First-principles data

When Mn3S2Te (P6_3mc) is calculated with DFT (r2SCAN), the unit-cell volume is 305.2 Å³ and the number of formula units Z is 2. We ran DFT-PBEsol on O6ReSr2Zn (Fm-3m) and found that its unit-cell volume is 494.9 Å³, its number of atoms in the cell is 40 and its volume per atom is 12.37 Å³.